Tl3CuTeSe (I213) / HSE06+D3 / formation energy: -0.10 eV/atom